## CuY3Se6 in P-1, #2
HISS results
cell volume: 251.7 Å³
number of atoms in the cell: 10

## Zr3C2Bi3 in C2/m, #12
r2SCAN meta-GGA results
unit-cell volume: 358.4 Å³
number of formula units Z: 2
volume per atom: 22.40 Å³

## W7Al in P2/m, #10
GFN1-xTB (tight binding) results
cell volume V (Z = 1): 133.2 Å³

## 10H-silicon carbide in P3m1, #156
SevenNet-l3i5 (machine-learned potential) results
conventional cell volume: 209.9 Å³
number of atoms in the cell: 20
volume per atom: 10.49 Å³

## Au5Cu2Ni in P4/mmm, #123
r2SCAN meta-GGA results
cell volume (8 atoms): 121.5 Å³
volume per atom: 15.19 Å³

## Cd2PbRb2Se4 in C2/m, #12
HSE06 hybrid DFT results
conventional cell volume: 575.5 Å³
number of formula units Z: 2

## AlIn3P2Sb2 in Pmm2, #25
optPBE-vdW results
volume of the conventional unit cell: 239.2 Å³
number of atoms in the cell: 8
volume per atom: 29.90 Å³

## wurtzite AlAs in P63mc
PET-OMat-S+D3(BJ) (machine-learned potential) results
unit cell volume (Z = 2): 91.02 Å³
volume per atom: 22.76 Å³

## TiCuSb in F-43m
r2SCAN+rVV10 results
unit cell volume: 222.8 Å³
number of atoms in the cell: 12
volume per atom: 18.57 Å³

## Sr2SbAsH2 in Pm
SevenNet-0+D3(BJ) (machine-learned potential) results
remark: doubtful: it relaxed to a cell whose proportions differ from the given one's by over 8%
unit cell volume: 140.5 Å³
number of formula units Z: 1

## strontium zirconate (SrZrO3) in Cmcm, #63
rigid-ion Morse (force field) results
unit cell volume: 563.0 Å³
number of formula units Z: 8

## SnSi3O8 in C2/m, #12
rev-vdW-DF2 results
volume of the unit cell: 214.8 Å³
number of formula units Z: 2

## Sn2GeSi5 in Cmm2, #35
DFT (PBE) results
unit cell volume: 388.4 Å³
number of atoms in the cell: 16

## AuNiSb4 in P2_1/c, #14
r2SCAN meta-GGA results
unit cell volume: 273.4 Å³
number of formula units Z: 2
volume per atom: 22.78 Å³

## Ba2ScHfO6 in Fm-3m
PET-OMAD-S (machine-learned potential) results
unit cell volume (40 atoms): 573.7 Å³

## Hg8S2Se3Te3 in Pm, #6
PET-MAD-S 1.6 (machine-learned potential) results
cell volume V (16 atoms): 494.3 Å³
volume per atom: 30.90 Å³